Y6SiS4 in Cmcm / r2SCAN meta-GGA / computed band gap Eg 0.00 eV
Ga1 O4 V1 in Cmcm, Mg on the Ga site / r2SCAN with HSE06 band edges (remark: further charges may be stable) / emission linewidth at 300 K for electron capture by the 0 charge state 0.69 eV
ordered Sn0.375Ge0.3125Si0.3125 in P3m1, +1% biaxial strain in the (0001) plane / HSE06 hybrid DFT / computed band gap Eg 0.00 eV
Cr1 F6 Rb3 in Fm-3m / HSE06 hybrid DFT / computed smallest direct band-gap energy Eg,dir 6.04 eV
Bi2 O5 Si1 in Cmc21, (110) slab, outermost layer Bi, subsurface O, from the bulk band edges / HSE06 hybrid DFT / E_vac − E_VBM 5.53 eV
Ag3Bi3ZrS8 in R-3m / r2SCAN meta-GGA / elastic stiffness constant C11 112 GPa / elastic stiffness constant C12 45.1 GPa / elastic stiffness constant C13 41.6 GPa / elastic stiffness constant C33 67.7 GPa / elastic stiffness constant C44 10.2 GPa / elastic stiffness constant C14 -1.5 GPa
TiNiIrGa in F-43m / r2SCAN meta-GGA / shortest Ni–Ga bond length 2.60 Å / shortest Ti–Ir bond length 2.60 Å / shortest Ti–Ni bond length 2.60 Å
B2 Hf2 Mo1 in Immm / r2SCAN meta-GGA / DOS at EF with SOC 0.41 per eV per atom
Ba1 In3 in Cmcm / r2SCAN meta-GGA / density of states at the Fermi level 0.38 per eV per atom
Ir2Rh in I4/mmm, (101) surface, 10.5 Å film / vdW-DF3-opt2 / DOS within ~0.2 eV of EF 1.241 states/eV per atom
Zr10Ga3Bi3 in P-62m / r2SCAN meta-GGA / DOS at EF with SOC 0.53 per eV per atom
Pd1 Pt1 Sc2 in P4/mmm / PET-OMat-S (machine-learned potential) / lowest optical phonon frequency at Γ (imaginary shown as negative) 74.36 cm^-1
Sn2Sb2Te5 in Cm / r2SCAN meta-GGA (remark: without LO-TO splitting) / highest phonon wavenumber at q = 0 (without LO–TO splitting) 134 cm^-1
C1 Mg1 N2 in P63/mmc, +2.25% shear strain between [1-100] and [0001] / DFT (PBEsol) / total (electronic + ionic) dielectric constant 8.5
Nd1 O1 Sb1 Zn1 in P4/nmm / r2SCAN meta-GGA / incompressibility 70 GPa
Ga4B2N4AsP in Cm / DFT (PBEsol) / lowest optical phonon frequency at Γ (imaginary shown as negative) 125.5 cm^-1